DFT results

Crystal; Space group; Theory; Remark; Total magnetic moment per atom [μB/atom]
Ba4BiS2 (barium bismuth sulfide); Cmcm; r²SCAN+rVV10; -; 0.1
Fe2AlGe; Fm-3m; r2SCAN meta-GGA; -; 0.0
Fe-Sn compound Fe2Sn3; P-4c2; r2SCAN meta-GGA; -; 0.0
YThN2 (yttrium thorium nitride); R-3m; r²SCAN+rVV10; -; 0.0
Mo2Zr Laves phase; -; r²SCAN+D4; -; 0.0
ErIrGe (erbium iridium germanide); Pnma; r2SCAN meta-GGA; 4f moments left out; 0.0
Ti14Sn2O3 (titanium tin oxide); C2/m; r2SCAN meta-GGA; -; 0.0
Y-Mn-Co-Ga compound Y2Mn3CoGa4; P-4m2; DFT (PBEsol); not the ground state; 0.7
VTe3 (vanadium telluride); Cmcm; r²SCAN+rVV10; -; 0.0
Rb3CuF5; P4/mbm; r2SCAN meta-GGA; -; 0.1
Sr-Pd-Al compound SrPd2Al9; I41/amd; r2SCAN meta-GGA; -; 0.0
NaInNpCl6; P-31c; r²SCAN+U; -; 0.3
CeOs4As12; Im-3; r2SCAN meta-GGA; -; 0.0
La2MnVS6 (lanthanum manganese vanadium sulfide); P21/c; r2SCAN meta-GGA; -; 0.6
O4SiV2; Pnma; r2SCAN meta-GGA; the magnetic order is undecided; 0.0
Fr2USe3; Cmcm; r²SCAN+rVV10; -; 0.0